With r2SCAN, we obtain for Al9Au2Sr3 (Immm, No. 71) a calculated band gap with spin-orbit coupling of 0.00 eV. Calculations on the (1 0 0) surface plane of C10H13O11Pr (P-1, No. 2) (terminated by H (out of CH2O2), with H (out of 3 H), 2 O, half a layer of O, 2 H (out of 3 H), H, CHO2 (out of CH2O2) and O beneath, from the bulk band edges) with HSE06 (remark: 4f levels left out) yield a surface electron affinity of 3.21 eV. With r2SCAN, we obtain for CoLa2P (Amm2, No. 38) a volume of 24.2 Å³ per atom. Calculations on La2NIBr2 (C2/m) with r2SCAN+rVV10 shifted to the HSE06 gap yield a refractive index at long wavelengths of 2.17, an electronic permittivity of 4.71, a refractive index at 589 nm of 2.27, a birefringence at long wavelengths of 0.056, a birefringence at 589 nm of 0.072 and a Abbe number of 15. Calculations on AgPdLa2As2O2 (P-4m2, No. 115) with r2SCAN yield a states at the Fermi level per eV per atom of its element (O 2p) of 0.061. With r2SCAN, we obtain for Al9Rh2Y (I4_1/amd, No. 141) a volume of 16.3 Å³ per atom. Calculations on In2SiTe6 (C2/c, No. 15) with r2SCAN+rVV10 yield an electrons per atom (filled shells, In 5s) of 1.2, a band centre from the valence band top (filled shells, In 5s) of -5.73 eV, an electrons per atom (filled shells, In 5p) of 1.7, an electrons per atom (filled shells, Si 3p) of 2.5, an electrons per atom (filled shells, Te 5s) of 1.8 and a band centre from the valence band top (filled shells, Te 5s) of -10.87 eV. With PBEsol, we obtain for Cd substituting for In in PtIn2 (Fm-3m) (1 in 16) a density of states within about 0.4 eV of the Fermi level of 0.405 states/eV per atom.